Computed values

DFT (r2SCAN) predicts that Ga$_{16}$Ni$_{3}$Y$_{4}$ (No. 123) has an occupation n_4d per Y atom of 2.4, an yttrium 4d band centre (filled states only, Fermi level at zero) of -3.11 eV, an occupation n_3d per Ni atom of 8.8, a nickel 3d band centre (filled states only, Fermi level at zero) of -2.61 eV, an occupation n_4s per Ga atom of 1.1 and a gallium 4s band centre (filled states only, Fermi level at zero) of -6.82 eV. DFT (r2SCAN) predicts that Sc3Al5O12 (Ia-3d) has a maximum directional lattice thermal conductivity at 300 K from the Boltzmann transport equation with r2SCAN of 5.16 W m-1 K-1.